When MnSe2 [Cmmm] is calculated with DFT-PBEsol, the enthalpy of formation is -0.28 eV/atom. When MnSe2 (Pa-3) is measured, the formation enthalpy is -180.5 kJ/mol (single crystal, 298.15 K, recalculated from 630-760 K with estimated heat capacity, emf). We ran DFT (LDA) on orthorhombic Cu<sub>2</sub>HgPbSe<sub>2</sub>Te<sub>2</sub> [Fmm2, no. 42] and found that its enthalpy of formation is -0.12 eV/atom. When orthorhombic Ag<sub>2</sub>CuIn [Imm2, no. 44] is calculated with DFT-PBEsol, the enthalpy of formation is 0.01 eV/atom. When tetragonal CaPd<sub>9</sub>Sb<sub>2</sub> [P4/mmm, no. 123] is calculated with DFT (r2SCAN), the enthalpy of formation is -0.44 eV/atom.